{"compound": "Ba2RhPdZn6", "space_group": "Fm-3m, No. 225", "method": "r²SCAN", "E_hull [meV atom⁻¹]": 38, "atomisation energy per atom [eV/atom]": 2.62, "Fermi-level density of states [per eV per atom]": 0.31, "bare linear specific-heat coefficient γb [mJ/(mol K²)]": 7.4, "mass per unit volume [g/cc]": 6.28}
{"compound": "TaRuIrAl", "space_group": "Pmmm, No. 47", "method": "PBEsol+DMFT", "Sommerfeld coefficient γ [mJ/(mol K²)]": 4.432}
{"compound": "glassy Ni–Al (80 at.% Ni and 20 at.% Al)", "method": "r²SCAN", "remark": "a learned potential made the glass; some cells are partly ordered", "vibrational entropy (300 K) [k_B per atom]": 3.46, "ZPE [meV atom⁻¹]": 39.4}
{"compound": "Sc2Co2Cu", "space_group": "P4/mbm, No. 127", "method": "r²SCAN", "E_hull [meV atom⁻¹]": 174, "atomisation energy per atom [eV/atom]": 4.39, "Fermi-level density of states [per eV per atom]": 0.65, "bare linear specific-heat coefficient γb [mJ/(mol K²)]": 7.60, "mass per unit volume [g/cc]": 5.83}
{"compound": "Sr2Ni2As2N", "space_group": "C2/m", "method": "PBEsol+DMFT", "Sommerfeld coefficient γ [mJ/(mol K²)]": 11.151}
{"compound": "Ba3Ag9Ga2", "space_group": "Immm, No. 71", "method": "r²SCAN", "E_hull [meV atom⁻¹]": 78, "atomisation energy per atom [eV/atom]": 2.87, "Fermi-level density of states [per eV per atom]": 0.48, "bare linear specific-heat coefficient γb [mJ/(mol K²)]": 16.0, "mass per unit volume [g/cc]": 7.50}
{"compound": "alpha′-Ga2S3", "space_group": "Cc, No. 9", "method": "PET-OMAD-S (machine-learned potential)", "lowest optical phonon frequency at Γ (imaginary shown as negative) [cm⁻¹]": 69.58, "coefficient of linear expansion at 300 K averaged over the three principal axes [×10⁻⁶ K⁻¹]": 16.02, "average Grüneisen parameter at 300 K": 0.859, "isobaric heat capacity at 300 K [J/(mol K)]": 112.75, "S(298.15 K) [J/(mol K)]": 145.05, "experiment": "heat capacity = 24.999 cal/(mol K) (298 K), standard entropy = 139.8 J/(mol K) (298 K)"}
{"compound": "Sr2Ir3CuGa4", "space_group": "P-4m2, No. 115", "method": "r²SCAN", "E_hull [meV atom⁻¹]": 50, "atomisation energy per atom [eV/atom]": 4.57, "Fermi-level density of states [per eV per atom]": 0.44, "bare linear specific-heat coefficient γb [mJ/(mol K²)]": 10.4, "mass per unit volume [g/cc]": 9.58, "formation enthalpy with spin-orbit coupling [eV/atom]": -0.528}